compound, symmetry, functional, indirect-gap exciton binding energy corrected for screening by lattice polarization [eV], EB of the lowest-lying exciton with ionic screening included [eV], lowest-exciton radius r_exc including lattice polarization [Å], relative reduction in binding energy of the lowest exciton (direct or indirect) due to ionic screening [%], energy below which phonons contribute 90% of the ionic screening [meV]
Tl₂TeBr₄, I4/mmm, r²SCAN+rVV10, 0.1352, 0.1352, 6.9, 40, 23